Calculated properties

With r2SCAN meta-GGA, we obtain for Au-197 Moessbauer spectrometry of cubic intermetallic AuGaSn (F$\bar{4}$3m) a nuclear quadrupole splitting of Au of 0.00 mm/s.
With r2SCAN meta-GGA, we obtain for Au-197 Moessbauer spectrometry of cubic intermetallic DyAuPb (F$\bar{4}$3m) a nuclear quadrupole splitting of Au of 0.00 mm/s.